DFT results

## Fe4Ti3Ge4 [Immm]
r2SCAN results
density: 6.90 g/cm³
cohesive energy: 4.71 eV/atom
states at Fermi level: 0.53 per eV per atom

## BaAsS3 [P2_1/c]
r2SCAN+rVV10 results
density: 3.77 g/cm³
energy above competing phases: 6 meV/atom
cohesive energy: 4.08 eV/atom